First-principles data

[GGA-PBEsol] BiRuO3 in R3c, -4.5% uniaxial strain along [0001]: near-Fermi-level density of states (DOS, window half-width ≈ 0.2 eV) = 0.571 states/eV per atom, strain-induced change in total energy = 14.97 meV per atom, stress along the uniaxial loading direction (positive for tension) = -9.368 GPa
[DFT-LDA] VWSi in F-43m: near-Fermi-level density of states (DOS, window half-width ≈ 0.2 eV) = 0.897 states/eV per atom, avg. Fermi velocity v_F = 2.928 10⁵ m/s, spin polarization near E_F = 2.45 %, maximum atom-resolved spin moment = 0.783 μB
[r²SCAN] orthorhombic tantalum silicide (TaSi) in Cmmm, no. 65: near-Fermi-level density of states (DOS, window half-width ≈ 0.2 eV) = 0.388 states/eV per atom, avg. Fermi velocity v_F = 8.817 10⁵ m/s, modulus of rigidity (Hill average) = 98.32 GPa, Hill-averaged Young's modulus = 251.5 GPa, isotropic Poisson ratio (VRH) = 0.279, speed of sound (longitudinal, polycrystalline) = 5.367 km/s
[GGA-PBE] cubic LuAl₃ intermetallic in Pm3̄m, no. 221, on the lattice of ScAl3: near-Fermi-level density of states (DOS, window half-width ≈ 0.2 eV) = 0.297 states/eV per atom, avg. Fermi velocity v_F = 8.062 10⁵ m/s